Calculated properties

crystal & symmetry & theory & net magnetic moment [μB per formula unit] \\
\hline
magnesium carbonate & P213 & DFT (r2SCAN) & 0.00 \\